DFT results

Q: What does r2SCAN meta-GGA give for tetragonal iron cobalt antimonide (Fe4CoSb4) [No. 87]?
A: The net moment is 11.80 μB/formula unit.